At the r2SCAN+rVV10 level, Ba6P2N (space group P21/c, no. 14) shows a bulk elastic modulus of 26 GPa. According to DFT-r2SCAN, Sn2Pd4Sr3 (space group C2/m, no. 12) has a DOS at EF with SOC of 0.54 per eV per atom. At the r2SCAN+rVV10 level, C24H22Cl2N4O6 (space group P-1) shows an elastic stiffness constant C11 of 20.4 GPa, an elastic stiffness constant C12 of 15.0 GPa, an elastic stiffness constant C13 of 12.3 GPa, an elastic stiffness constant C22 of 28.1 GPa, an elastic stiffness constant C23 of 15.8 GPa and an elastic stiffness constant C33 of 29.6 GPa. According to DFT-r2SCAN, Ca2Nb2O7 (calcium pyroniobate) (space group P-1, no. 2) has an energy offset between the first and second valence bands of 0.16 eV. At the r2SCAN+rVV10 level, C18H38Cl4CrO4Zn2 (space group P-1) shows a chromium electric field gradient (Vzz) of -6.17 ×10²¹ V/m², a ηQ(Cr) of 1, a magnitude of the Cr quadrupole coupling constant of 22.4 MHz, a max. NQR freq. (Cr) of 12.9 MHz, a zinc electric field gradient (Vzz) of -12.9 ×10²¹ V/m² and a ηQ(Zn) of 0.09. At the HSE06 + SOC level, p-type conduction in Sn2SiF8 (space group C2/m, no. 12) shows a peak τ-scaled power factor σS²/τ at room temperature of 19 ×10¹⁰ W/(m K² s), a peak τ-scaled power factor σS²/τ at 600 K of 23 ×10¹⁰ W/(m K² s) and a peak τ-scaled power factor σS²/τ at 900 K of 22 ×10¹⁰ W/(m K² s). At the DFT-r2SCAN level, Zn20Cu2Zr (space group Fd-3m, no. 227) shows a minimum Cu–Zn interatomic distance of 2.44 Å, a NN Zn–Zn separation of 2.51 Å and a minimum Zr–Zn interatomic distance of 2.99 Å. At the SevenNet-l3i5 (machine-learned potential) level, the ZnAg2F5(001) surface (space group Cmcm, no. 63) (15.9 Å thick film) shows a specific surface energy of 0.15 J/m².